Simulation summary

r2SCAN meta-GGA predicts that CaYB₂S₆ [No. 148] has a unit cell volume (hexagonal axes) of 684.4 Å³ and a number of atoms in the cell of 30.

DFT (PBE) gives the chromium molybdenum oxide Cr₂MoO₆ [No. 149] a volume of the conventional unit cell (9 atoms) of 91.62 Å³.

DFT (PBE) gives BaCaHf2O6 [Fm-3m] a volume of the unit cell of 572.6 Å³ and a number of atoms in the cell of 40.

r2SCAN+rVV10 gives C₂₀H₁₀N₄S₂ [No. 2] a cell volume V (36 atoms) of 393.9 Å³ and a volume per atom of 10.94 Å³.